First-principles data

VRh4Zn3 (No. 166) / DFT-r2SCAN / bulk modulus B0: 212 GPa